First-principles data

Task: estimate the HISS result for La₄PtNi₃ [Pmm2, No. 25] (remark: doubtful: it relaxed to a cell whose proportions differ from the given one's by over 8%).
Answer: cell volume V 189.5 Å³ and number of atoms in the cell 8

Q: What does DFT-HSE06 give for NaMoF₄ [C2/c, No. 15]?
A: The conventional cell volume is 344.4 Å³ and the number of formula units Z is 4.

Q: What does DFT-r2SCAN give for Y₂BeO₄ [Pnma, No. 62]?
A: The unit cell volume (28 atoms) is 363.4 Å³.

Q: What does DFT-PBEsol give for Rb₂ReI₆ [Fm3̄m, No. 225] (remark: not the ground state)?
A: The volume of the unit cell (36 atoms) is 1415 Å³.

Task: estimate the SevenNet-0 (machine-learned potential) result for PdNiSi [Amm2, No. 38] (remark: doubtful: it relaxed to a cell whose proportions differ from the given one's by over 8%).
Answer: unit cell volume 238.1 Å³ and number of atoms in the cell 18

Q: What does PET-OMat-S (machine-learned potential) give for TaTi₃Mo₅ [Cm, No. 8]?
A: The volume of the unit cell is 291.7 Å³, the number of formula units Z is 2 and the volume per atom is 16.20 Å³.

Task: estimate the PET-OMAD-S (machine-learned potential) result for CsBe₄As₃ [P4/mmm, No. 123].
Answer: unit cell volume 145.1 Å³, number of atoms in the cell 8 and volume per atom 18.13 Å³

Task: estimate the DFT-PBEsol result for In3BSbPAs2 [Cm].
Answer: volume of the unit cell (16 atoms) 394.2 Å³

Task: estimate the r²SCAN+rVV10 result for RbScBr₃ [P6₃/mmc, No. 194].
Answer: cell volume (10 atoms) 308.6 Å³

Q: What does DFT-r2SCAN give for MgTi2O4 [R3m]?
A: The conventional cell volume (hexagonal axes) is 457.4 Å³ and the number of atoms in the cell is 42.

Task: estimate the DFT-PBE result for fluorite-type SnO₂ [Fm3̄m, No. 225].
Answer: conventional cell volume 140.9 Å³, number of formula units Z 4 and volume per atom 11.74 Å³

Task: estimate the optB86b-vdW result for PaTe₃ [P2₁/m, No. 11].
Answer: conventional cell volume (Z = 2) 253.4 Å³ and volume per atom 31.68 Å³